Simulation summary

hexagonal Hf4Fe7Co in P-62m was studied in r²SCAN, where its conventional cell volume equals 521.3 Å³ and its number of atoms in the cell equals 36.

orthorhombic TlF in Pbcm was studied in rev-vdW-DF2, where its conventional cell volume equals 173.8 Å³ and its number of formula units Z equals 4.

Within DFT-LDA, YCu3As2 in P-3m1 is found to have a conventional cell volume (6 atoms) of 91.97 Å³.

tetragonal HfTe in P4/nmm was studied in r2SCAN+D3(BJ), where its conventional cell volume (4 atoms) equals 98.47 Å³.

In2PSb in R3m was studied in PET-MAD-S 1.6 (machine-learned potential), where its conventional cell volume (hexagonal axes) equals 361.3 Å³, its number of atoms in the cell equals 12 and its volume per atom equals 30.11 Å³.

orthorhombic InGa3PNSb2 in Pmm2 was studied in r²SCAN, where its conventional cell volume (8 atoms) equals 181.7 Å³.

zinc-blende InP in F-43m was studied in GFN1-xTB (tight binding), where its conventional cell volume equals 213.3 Å³ and its number of atoms in the cell equals 8.

tetragonal HfNi2Si2 in I4/mmm was studied in r²SCAN, where its conventional cell volume (10 atoms) equals 133.1 Å³.

rhombohedral Rb3K3Te2SSe3 in R3 was studied in GGA-PBEsol, where its conventional cell volume (hexagonal axes, 36 atoms) equals 1349 Å³ and its volume per atom equals 37.48 Å³.

Within r²SCAN, monoclinic NaGaBr3 in C2/m is found to have a conventional cell volume (Z = 4) of 683.4 Å³ and a volume per atom of 34.17 Å³.

Ge3Si2 in R-3m was studied in DFT-LDA, where its conventional cell volume (hexagonal axes) equals 625.2 Å³, its number of atoms in the cell equals 30 and its volume per atom equals 20.84 Å³.

cubic Cr7Ge in Pm-3 was studied in HSE, where its conventional cell volume (8 atoms) equals 91.41 Å³.